First-principles data

| Compound | Symmetry | Theory | Remark | Result |
|---|---|---|---|---|
| Al2MgNaSbTe3 | Cm | r2SCAN+rVV10 | - | unit cell volume (16 atoms) 518.6 Å³ |
| Fe3Mn | I4/mmm | GGA-PBEsol | doubtful | unit cell volume 82.30 Å³; number of formula units Z 2; volume per atom 10.29 Å³ |
| Sr2PdZnN | P4/mmm | PET-MAD-S 1.6 (machine-learned potential) | - | unit cell volume 107.8 Å³; number of formula units Z 1 |
| TaWCu2 | Pm | LDA | - | unit cell volume 54.61 Å³; number of atoms in the cell 4 |
| InS | R3m | PBE+D3(BJ) | - | unit cell volume (hexagonal axes) 314.6 Å³; number of formula units Z 6 |
| Ga3Rh | P42/mnm | r²SCAN | - | unit cell volume 276.5 Å³; number of formula units Z 4 |
| BiY4Se2 | Cmcm | r2SCAN+rVV10 | - | unit cell volume 752.9 Å³; number of formula units Z 4 |
| Au3Mo | R-3m | EAM (force field) | - | unit cell volume (hexagonal axes, Z = 3) 204.7 Å³ |
| CdHgO2 | P4/mmm | rMS-RPBEl | - | unit cell volume 57.03 Å³; number of formula units Z 1 |
| B11 CuTi | - | GGA-PBE | - | unit cell volume 57.92 Å³; number of formula units Z 2 |
| AgCsSiC | Ama2 | MACE-MPA-0 (machine-learned potential) | - | unit cell volume (Z = 4) 573.1 Å³ |
| Ga4As3Sb | Cm | GGA-PBEsol | - | unit cell volume 385.8 Å³; number of formula units Z 2 |